Sc3SbTe2 (C2/c) / DFT (r2SCAN) / unit cell volume 612.7 Å³ / number of atoms in the cell 24
arsenolamprite (arsenic) / PBE+D3(BJ) / unit cell volume 173.4 Å³ / number of atoms in the cell 8 / volume per atom 21.68 Å³
Sr3MnTiO7 (Cmcm) / DFT (r2SCAN) / unit cell volume 596.2 Å³ / number of formula units Z 4 / volume per atom 12.42 Å³
nine-layer rhombohedral barium ruthenium trioxide / DFT (PBEsol) / unit cell volume (hexagonal axes) 605.1 Å³ / number of atoms in the cell 45 / volume per atom 13.45 Å³